DFT results

According to r2SCAN with HSE06 band edges, P on Si's site in chalcopyrite MgSiAs2 (I-42d) (remark: further charges may be stable) has a transition level above valence band (+1/-1) of 1.44 eV and a transition level below conduction band (+1/-1) of 0.37 eV.

At the PBEsol level, CsRb2Au3Bi2 (R-3m, rhombohedral) (remark: doubtful) shows a mean electronic relative permittivity of 10.79 and a long-wavelength refractive index (mean over directions) of 3.285.

At the HSE06 level, a Hf–H defect pair (Hf_{La}–H_{i}) in hexagonal La2O3 shows a transition level above valence band (+2/0) of 3.36 eV and a transition level below conduction band (+2/0) of 1.95 eV.

According to HSE06, CaMgSi2P4 (I-4, tetragonal) has a calculated band gap of 2.0 eV.

According to r2SCAN, MgZr5Ni6 (Immm, orthorhombic) has a states at the Fermi level per eV per atom of its element (Zr 4d) of 0.94 and a states at the Fermi level per eV per atom of its element (Ni 3d) of 0.51.

According to r2SCAN+U, Ba2Pb2YCu3O8 (P222_1, orthorhombic) has a field gradient Vzz (Ba) of 2.47 ×10²¹ V/m², a field gradient's asymmetry (Ba) of 0.65, a quadrupole coupling size (Ba) of 14.1 MHz, a highest NQR line (Ba) of 7.51 MHz, a field gradient Vzz (Pb) of -46.0 ×10²¹ V/m² and a field gradient's asymmetry (Pb) of 0.76.

According to PET-OMat-S (machine-learned potential), W2ZrPd4Ge2Si2 (Immm, orthorhombic) (remark: without LO-TO splitting) has a highest zone-center phonon of 379 cm-1.

According to HSE06, Hf2NiRh (P4/mmm, tetragonal) (remark: doubtful) has a mean Fermi velocity of 6.844 10⁵ m/s.

At the r2SCAN level, KRbTl2O2 (Cm) shows a density of 6.330 g/cm³, a mean distance to the nearest neighbour of 2.470 Å, a lattice constant a of 13.36 Å, a lattice constant b of 3.657 Å, a lattice constant c of 6.337 Å and a β of the conventional cell of 106.7 °.

According to HSE06, KBaVF6 (P3m1, trigonal) has a calculated least direct gap of 3.68 eV.

At the r2SCAN level, Li4Sr3Si2N6 (C2/m) shows a magnetic moment of 0.0 μB/atom.

At the r2SCAN level, Ca6PtZn5 (Cmmm) shows a unscreened plasma energy of free electrons of 5.13 eV, a least unscreened plasma energy over polarisations of 4.84 eV, a lowest plasmon of 11.59 eV, a plasmonic quality −ε1/ε2 at 633 nm of 1.3, a sunlight absorbed by an opaque piece of 29 % and a daylight through a 10 nm film of 53 %.

According to HSE06, AcAlSeO6 (P312, trigonal) has a calculated least direct gap of 4.82 eV, a calculated band gap with spin-orbit coupling of 4.50 eV and a calculated least direct gap with spin-orbit coupling of 4.72 eV.

At the r2SCAN level, AgGeF5 (C2/c, monoclinic) shows a highest polar longitudinal frequency of 696 cm-1.

According to r2SCAN, CaPtF6 (R-3, rhombohedral) has an electron density of states mass of 14 m_e, an effective density of conduction states at 300 K of 1.3e+21 per cm³, a distance to the next conduction band of 0.00 eV, a hole mass of 9.8 m_e, a hole density of states mass of 27 m_e and an effective density of valence states at 300 K of 3.5e+21 per cm³.

At the HSE06 level, Mg3Cd3Se5Te (P3m1, trigonal) (-1.6% uniaxial strain along [0001]) shows a lowest optical phonon at the zone centre (negative if imaginary) of 23.35 cm⁻¹.

According to HSE06, a C–Li defect pair (C_{O}–Li_{i}) in β-Ga2O3 (C2/m, monoclinic) (remark: shallow levels aren't counted) has a lowest stable charge of -1 e.

According to r2SCAN, Mg5Ag4Au (P4/mmm, tetragonal) has a permittivity at 633 nm (ε1) of -18 and a permittivity at 633 nm (ε2) of 21.

According to r2SCAN, CrRu6Al5 (Cmmm, orthorhombic) has a colour CIELAB (L*) of 80, a colour CIELAB (a*) of 2, a colour CIELAB (b*) of 4 and a colour CIELAB (C*) of 5.

At the r2SCAN + spin-orbit coupling level, holes in Ca2Zr3O8 (C2/m, monoclinic) shows a Seebeck coefficient at 600 K (doping 1e+18 per cm³) of 804 μV/K, a Seebeck coefficient at 600 K (doping 1e+19 per cm³) of 605 μV/K, a Seebeck coefficient at 600 K (doping 1e+20 per cm³) of 407 μV/K and a Seebeck coefficient at 600 K (doping 1e+21 per cm³) of 209 μV/K.

According to r2SCAN, RhPt3Sb4 (P2/m, monoclinic) has an interband ε2 (3 eV) of 7.9 and an interband ε2 (5 eV) of 8.9.

At the r2SCAN level, Ba2Cu3MgF14 (P-1, triclinic) shows an elastic constant (C45) of -0.6 GPa, an elastic constant (C46) of -1.3 GPa and an elastic constant (C56) of -6.8 GPa.

At the HSE06 level, Zr2Pd3Ag (P4mm, tetragonal) shows a density of states within about 0.4 eV of the Fermi level of 0.318 states/eV per atom.

According to r2SCAN, Dy2Pd2In (P4/mbm, tetragonal) has a plasma energy (a) of 3.4 eV and a plasma energy (c) of 4.4 eV.